{"formula": "CaNi2Si2N", "sg": "I4/mmm, no. 139", "xc": "MACE-MPA-0 (machine-learned potential)", "shear modulus (Hill average) [GPa]": 33.12, "Young's modulus (Hill average) [GPa]": 87.96, "elastic constant C11 [GPa]": 94.82, "elastic constant C12 [GPa]": 57.09, "elastic constant C13 [GPa]": 85.19, "elastic constant C33 [GPa]": 211.6}
{"formula": "LaNb2O6", "sg": "Pnma", "xc": "r2SCAN", "density [g/cm³]": 5.91, "energy above competing phases [meV/atom]": 21, "cohesive energy [eV/atom]": 6.95, "states at Fermi level [per eV per atom]": 0.25}
{"formula": "ErFe2Si2 (103) surface", "sg": "I4/mmm, no. 139", "case": "Fe-terminated, with Si beneath", "xc": "r2SCAN", "outer atoms move out from slab middle (Fe) [Å]": -0.37}
{"formula": "CeCuMgS3", "sg": "P21/m, no. 11", "xc": "r2SCAN", "energy above hull [meV/atom]": 37, "cohesive energy [eV/atom]": 4.69, "density [g/cm³]": 4.50}
{"formula": "YMgPtAg", "sg": "F-43m, no. 216", "xc": "r2SCAN", "states at the Fermi level per eV per atom of its element (Y 4d)": 1.10, "states at the Fermi level per eV per atom of its element (Pt 5d)": 0.21, "states at the Fermi level per eV per atom of its element (Ag 4d)": 0.048}
{"formula": "Nb2Rh3In", "sg": "P4/mmm", "xc": "r2SCAN", "states at the Fermi level [per eV per atom]": 0.72}
{"formula": "4H-SiC", "case": "vanadium on the Si site paired with F on the C site", "xc": "r2SCAN", "remark": "F_C–V_Si(+4) may not be converged", "binding energy (positive if they attract) (F_C(+3) + V_Si(+1) → F_C–V_Si(+4)) [eV]": -0.24}
{"formula": "TbPdSb", "sg": "P63/mmc, no. 194", "xc": "r2SCAN", "electrons per atom (filled shells, Tb 5d)": 2.0, "band centre from the Fermi level (filled shells, Tb 5d) [eV]": -3.09, "electrons per atom (filled shells, Pd 4d)": 9.4, "band centre from the Fermi level (filled shells, Pd 4d) [eV]": -3.65, "electrons per atom (filled shells, Sb 5s)": 1.5, "band centre from the Fermi level (filled shells, Sb 5s) [eV]": -10.51}
{"formula": "SnWO4", "sg": "P213", "xc": "r2SCAN", "electrons per atom (filled shells, Sn 5s)": 1.7, "band centre from the valence band top (filled shells, Sn 5s) [eV]": -3.08, "electrons per atom (filled shells, Sn 5p)": 1.0, "band centre from the valence band top (filled shells, Sn 5p) [eV]": -3.31, "electrons per atom (filled shells, W 5d)": 3.2, "band centre from the valence band top (filled shells, W 5d) [eV]": -4.67}
{"formula": "Gd(SO4)Cl", "sg": "P21/c", "xc": "HSE06", "electronic permittivity": 3.08, "refractive index": 1.76, "birefringence": 0.037, "reflectance below the gap": 0.075, "electronic polarisability [Å³ per formula unit]": 10.0}
{"formula": "AgAu", "sg": "Pmma, no. 51", "xc": "r²SCAN+SOC", "density of states within about 0.4 eV of the Fermi level [states/eV per atom]": 0.264, "energy of mixing from Au and Ag in the P63/mmc structure [meV/atom]": -74.90}
{"formula": "Cu(100) covered by ScGe(111), fit 3", "xc": "r²SCAN+rVV10", "work of separation [J/m²]": 2.41, "shortest distance across [Å]": 2.32, "contact potential [eV]": -0.337}
{"formula": "In2S", "sg": "P-3m1, no. 164", "xc": "PBEsol", "lowest optical phonon at the zone centre (negative if imaginary) [cm⁻¹]": 80.78}
{"formula": "Ta3Ru2", "sg": "Cmmm, no. 65", "case": "no spin", "xc": "r2SCAN", "energy of formation [eV per atom]": -0.34}
{"formula": "Sn3H12GaN", "sg": "R3m", "xc": "HSE06+D3", "volume [Å³ per atom]": 15.3}
{"formula": "PbBeF4", "sg": "Pnma, no. 62", "xc": "r²SCAN+rVV10", "remark": "has imaginary modes; without LO-TO splitting", "top optical phonon [cm⁻¹]": 888}